compound  space group  functional  CBM effective mass [mₑ]
Gd2H4S  R-3m  r2SCAN meta-GGA  1.20
RhInF6  C2/m  r2SCAN+rVV10  2.30